{"formula": "L12 NbIr3(100)/zinc-blende BeTe(100) junction, fit 2", "xc": "r²SCAN+rVV10", "shortest interatomic distance across the interface [Å]": 2.40, "interface dipole Δ [eV]": -1.17}
{"formula": "cubic ScPt3(100)/trigonal Ce2N2Se(01-11) junction", "xc": "r²SCAN+rVV10", "shortest interatomic distance across the interface [Å]": 2.07, "interface dipole Δ [eV]": 0.79}